First-principles data

compound	symmetry	functional	calculated widest gap near the Fermi level [eV]	calculated gap between filled and empty levels [eV]
BaMg2SbBi	P3m1	vdW-DF3-opt2	0.821	0.821